When AgZnInSe3 in Cm, monoclinic is calculated with r²SCAN, the mass density is 5.55 g/cm³, the E_compound − E_competing phases is 19 meV/atom and the atomisation energy per atom is 3.01 eV per atom.
We ran r²SCAN on Mg3MnTe4 in I-42m, tetragonal and found that its mass density is 3.98 g/cm³, its E_compound − E_competing phases is 11 meV/atom and its atomisation energy per atom is 3.12 eV per atom.
We ran r²SCAN on CaAg4O3 in Ima2, orthorhombic and found that its mass density is 7.04 g/cm³, its E_compound − E_competing phases is 15 meV/atom and its atomisation energy per atom is 3.68 eV per atom.
We ran r²SCAN+rVV10 on Sb0.24Te0.39Se0.37 glass (remark: a learned potential made the glass) and found that its ρ is 5.458 g/cm³, its Young's modulus is 19.631 GPa, its mean coordination number (MCN) is 2.440, its bond length (mean) is 2.718 Å and its ΔEf is -0.046 eV per atom.
We ran r²SCAN on CsCl-type MgPd in Pm-3m and found that its mass density is 6.91 g/cm³, its atomisation energy per atom is 3.62 eV per atom and its total DOS at the Fermi energy is 0.399 per eV per atom.
We ran r²SCAN on CaFeCuC in P4/nmm, tetragonal and found that its mass density is 4.90 g/cm³.
When VCoB3 in Cmcm, orthorhombic is calculated with r²SCAN, the mass density is 5.83 g/cm³, the E_compound − E_competing phases is 290 meV/atom, the atomisation energy per atom is 5.88 eV per atom and the total DOS at the Fermi energy is 0.47 per eV per atom.
When La3Co2Ga2 in Immm, orthorhombic is calculated with r²SCAN, the mass density is 6.64 g/cm³.
When CuInAl4S8 in R3m, rhombohedral is calculated with r²SCAN, the mass density is 3.48 g/cm³, the E_compound − E_competing phases is 29 meV/atom and the atomisation energy per atom is 4.22 eV per atom.
We ran r²SCAN+rVV10 on PdCu2Be6 in Imma and found that its mass density is 5.77 g/cm³, its E_compound − E_competing phases is 12 meV/atom, its atomisation energy per atom is 4.24 eV per atom and its total DOS at the Fermi energy is 0.21 per eV per atom.
When spinel Yb2FeS4 is calculated with r²SCAN, the mass density is 5.53 g/cm³, the E_compound − E_competing phases is 47 meV/atom, the atomisation energy per atom is 4.56 eV per atom and the total DOS at the Fermi energy is 1.01 per eV per atom.
We ran r²SCAN on Ba3MgHf6Ta2O21 in P63/mcm, hexagonal and found that its mass density is 7.83 g/cm³ and its atomisation energy per atom is 7.18 eV per atom.
When W17O47 in P2/m is calculated with r²SCAN+U, the mass density is 7.42 g/cm³.
We ran r²SCAN on Zr3AlB in Pm-3m, cubic and found that its mass density is 5.271 g/cm³, its mean NN distance is 2.497 Å, its a-axis length is 4.612 Å and its average distance from B to its 6 nearest neighbors is 2.306 Å.
We ran r²SCAN on BaBiBS4 in C2/m, monoclinic and found that its mass density is 4.50 g/cm³, its E_compound − E_competing phases is -4 meV/atom and its atomisation energy per atom is 4.28 eV per atom.
When a random solid solution of NixMg1−xTiO3 (x = 0.75) in R-3, rhombohedral is calculated with r²SCAN+U, the mass density is 4.77 g/cm³ and the V/V_Vegard − 1 is 0.0 %.
When ordered YPd2In0.5Ga1.5 in P-4m2, tetragonal is calculated with r²SCAN (remark: elastically unstable), the mass density is 8.13 g/cm³.
When Zr5O2N4I4 in P-3m1 is calculated with r²SCAN+rVV10, the mass density is 6.14 g/cm³, the E_compound − E_competing phases is 44 meV/atom and the atomisation energy per atom is 6.09 eV per atom.
When ZrTe8Se7O32 in P1 (no spin) is calculated with r²SCANh, the mass density is 4.68 g/cm³.
When AgCu4CdSn2Te4Se4 in P-42m, tetragonal is calculated with PBEsol, the mass density is 6.10 g/cm³, the E_compound − E_competing phases is 48 meV/atom and the total DOS at the Fermi energy is 0.31 per eV per atom.
As measured, Sc2S3 (orthorhombic, Fddd) has a density of 2.91 g/cm³ (298 K). When scandium(III) sulfide in R-3m, rhombohedral is calculated with r²SCAN+rVV10 (remark: elastically unstable), the mass density is 2.75 g/cm³.
Experiment gives YS (Fm-3m) a density of 4.95 g/cm³. When rock-salt yttrium monosulfide is calculated with r²SCAN, the mass density is 4.76 g/cm³, the atomisation energy per atom is 5.80 eV per atom and the total DOS at the Fermi energy is 0.448 per eV per atom.
We ran r²SCAN+rVV10 on amorphous Ta51Al26Ge23 oxide (remark: a learned potential made the glass) and found that its ρ is 5.87 g/cm³.
We ran r²SCAN+rVV10 on Ge0.18Te0.44Se0.38 glass (remark: a learned potential made the glass) and found that its ρ is 4.94 g/cm³.